compound & symmetry & functional & remark & result \\
\hline
TlFeO2 & Ima2 & r2SCAN+U & - & density 7.47 g/cm³; energy above competing phases -15 meV/atom \\
amorphous Si$_{0.53}$Al$_{0.47}$O$_{0.706}$N$_{0.706}$ & - & r2SCAN+rVV10 & a learned potential made the glass & density 2.97 g/cm³ \\